Within PBEsol, iodine on the bromine site (I_Br) in a sheet of C3NH5Br (x_I = 25%) (remark: doubtful: the cell isn't fully relaxed) is found to have an electron affinity of 3.0 eV.
The (010) surface of Ca2PF in Pmmn (10.6 Å film) was studied in PBEsol, where its surface electron affinity equals 2.2 eV.
Selenium on the bromine site (Se_Br) in a sheet of ScBr3 (x_Se = 16.7%) was studied in MS-PBEl, where its electron affinity equals 5.9 eV.
Within PBEsol, the Rb2NiBr5(100) surface in I4mm (slab thickness = 11.1 Å) is found to have a surface electron affinity of 5.6 eV.